Calculated properties

KNaTiS3 (Cmcm, no. 63)
functional: r2SCAN+rVV10
⟨V_Bader⟩(K): 24.5 Å3
⟨V_Bader⟩(Na): 9.1 Å3
⟨V_Bader⟩(Ti): 9.5 Å3
⟨V_Bader⟩(S): 36.3 Å3

PtCuAu (I4mm, no. 107)
functional: r²SCAN
nearest-neighbour Pt–Cu distance: 2.61 Å
nearest-neighbour Cu–Au distance: 2.68 Å

ordered PtSe0.5S1.5 (C2/m, no. 12)
functional: r2SCAN+rVV10
square root of the per-axis mean-square displacement (MSD) of Pt at 0 K: 0.028 Å
square root of the per-axis mean-square displacement (MSD) of Se at 0 K: 0.038 Å
square root of the per-axis mean-square displacement (MSD) of S at 0 K: 0.046 Å

ordered Al0.5In0.5O (I4mm, no. 107), ε_[110] = +1%, uniaxial
functional: GGA-PBEsol
cell volume per atom: 15.1 A^3/atom

Sc6AuGa3 (P21/m)
functional: r²SCAN
number of 3d electrons per scandium atom in filled states: 1.9
EF-referenced center of mass of the occupied Sc 3d partial DOS: -1.60 eV
number of 5d electrons per gold atom in filled states: 9.5
EF-referenced center of mass of the occupied Au 5d partial DOS: -5.37 eV
number of 4s electrons per gallium atom in filled states: 1.3
EF-referenced center of mass of the occupied Ga 4s partial DOS: -6.46 eV

ordered Cd0.5Mg0.5S0.25Se0.75 (Amm2, no. 38)
functional: CAM-B3LYP
ΘD (elastic): 245.3 K

tantalum dioxybromide (P6/mmm, no. 191)
functional: r²SCAN
density: 4.42 g/cc
decomposition energy ΔEd (compound minus competing phases): 45 meV per atom
cohesive energy: 6.20 eV/atom

La2Ag15In2 (R-3m, no. 166)
functional: r²SCAN
number of 5d electrons per lanthanum atom in filled states: 2.2
EF-referenced center of mass of the occupied La 5d partial DOS: -2.15 eV
number of 4f electrons per lanthanum atom in filled states: 0.1
EF-referenced center of mass of the occupied La 4f partial DOS: -2.08 eV
number of 4d electrons per silver atom in filled states: 9.8
EF-referenced center of mass of the occupied Ag 4d partial DOS: -4.86 eV

digallium pentatelluride (Cc, no. 9)
functional: HSE06+SOC
intrinsic carrier density at 600 K: 2.4e+15 cm^-3
intrinsic carrier density at 900 K: 1.9e+17 cm^-3

Ba5In2 (Ibam, no. 72)
functional: r²SCAN
formation energy from the elements: -0.39 eV/atom

tin monoxide (P2_12_12_1, no. 19)
functional: r²SCAN
high-frequency dielectric constant: 7.21
lattice contribution to the permittivity ε_latt: 5.54
refr. index: 2.69
linear birefringence: 0.446
reflectivity below the band gap: 0.209
αe: 6.33 Å³ per formula unit
experiment: SnO (P4/nmm): refractive index = 2.78 (at 589 nm)

Lu2WO6 (P2/c, no. 13)
functional: r²SCAN
lattice thermal conductivity along the a axis at 300 K from the Boltzmann transport equation with r2SCAN: 4.88 W/mK
lattice thermal conductivity along the b axis at 300 K (BTE, r2SCAN): 5.72 W/mK
lattice thermal conductivity along the c axis at 300 K (BTE, r2SCAN): 4.91 W/mK
mean free path above which phonons carry half of the heat at 300 K (Boltzmann transport, r²SCAN): 51.2 nm
lattice contribution to the thermal conductivity at 300 K (directional average, single isotope per element, r2SCAN + BTE): 5.10 W/mK
τ_4ph⁻¹/τ_tot⁻¹ for heat-carrying modes (r2SCAN-BTE, T = 300 K): 4.0 %

Hf4RhAg (P4/mmm, no. 123)
functional: r²SCAN
bulk elastic modulus: 136 GPa

Li2Ca2Ta3O10 (I4/mmm, no. 139)
functional: r²SCAN
Ca NQCC (absolute value): 0.469 MHz
max. NQR freq. (Ca): 0.100 MHz

Sc3Au4Al2 (C2/m, no. 12)
functional: r²SCAN
N(EF): 0.46 per eV per atom

CsRbTeF6 (P3, no. 143)
functional: r²SCAN
nearest-neighbour Te–F distance: 1.97 Å
nearest-neighbour Rb–F distance: 2.86 Å
nearest-neighbour Cs–F distance: 2.98 Å